According to DFT-r2SCAN, full-Heusler NbFe$_2$Al [Fm$\bar{3}$m, cubic] has a volume of the unit cell (16 atoms) of 202.6 Å³ and a volume per atom of 12.66 Å³. At the DFT-PBEsol level, monoclinic MnNi$_2$ [P2$_1$/m, monoclinic] shows a volume of the unit cell (6 atoms) of 64.58 Å³. According to AM05, orthorhombic ordered MoAs$_{0.5}$P$_{0.5}$ [Pmc2$_1$, orthorhombic] has a volume of the unit cell of 119.2 Å³, a number of atoms in the cell of 8 and a volume per atom of 14.90 Å³. According to DFT-r2SCAN, tetragonal Ca$_3$Ag$_2$Sn [P4/mmm, tetragonal] has a volume of the unit cell (6 atoms) of 156.0 Å³. At the DFT-r2SCAN level, La2Fe2O3S2 [I4/mmm] shows a volume of the unit cell of 292.1 Å³ and a number of atoms in the cell of 18. According to SevenNet-l3i5 (machine-learned potential), monoclinic ordered Sr$_{0.75}$Ca$_{0.25}$NiO$_2$ [Pm, monoclinic] has a volume of the unit cell of 209.0 Å³, a number of atoms in the cell of 16 and a volume per atom of 13.07 Å³. At the HSEsol level, scheelite-type YVO4 [I41/a] shows a volume of the unit cell of 274.6 Å³, a number of formula units Z of 4 and a volume per atom of 11.44 Å³. At the DFT-r2SCAN level, EuAuSb [P63/mmc] shows a volume of the unit cell (Z = 2) of 161.5 Å³. At the DFT-r2SCAN level, triclinic Cu$_3$NiSiS$_5$ [P1, triclinic] shows a volume of the unit cell of 172.8 Å³ and a number of formula units Z of 1. At the DFT-PBE level, orthorhombic Lu$_2$YAl$_3$O$_9$ [Cmmm, orthorhombic] shows a volume of the unit cell (Z = 2) of 301.2 Å³ and a volume per atom of 10.04 Å³. At the DFT-PBEsol level, trigonal Mg$_3$Zn$_3$S$_4$Se$_2$ [P3m1, trigonal] shows a volume of the unit cell (Z = 1) of 263.4 Å³ and a volume per atom of 21.95 Å³. According to r²SCAN+rVV10, trigonal Cd$_2$Al$_4$Cr$_3$Te$_{12}$ [P$\bar{3}$m1, trigonal] has a volume of the unit cell of 1182 Å³, a number of formula units Z of 2 and a volume per atom of 28.14 Å³. At the HSE06+D3 level, BSF [Pnnm] shows a volume of the unit cell (Z = 4) of 158.9 Å³ and a volume per atom of 13.24 Å³. According to DFT-r2SCAN, delta-NiIn [Pm$\bar{3}$m, cubic] has a volume of the unit cell (Z = 1) of 30.20 Å³ and a volume per atom of 15.10 Å³. At the r²SCAN+U level, Na2CoO3 [Fddd] shows a volume of the unit cell (96 atoms) of 951.4 Å³ and a volume per atom of 9.910 Å³. At the PET-MAD-S 1.6 (machine-learned potential) level, BC8 C shows a volume of the unit cell (16 atoms) of 89.20 Å³.